Task: estimate the DFT-r2SCAN result for the amorphous Hf0.8Ba0.2O1.8–4H-SiC interface (remark: a learned potential made the glass).
Answer: insulator density 7.847 g/cm³ and insulator's optical permittivity 3.742